According to r²SCAN, WTaNaN4 (space group P-1) has a formation enthalpy of -0.8 eV/atom.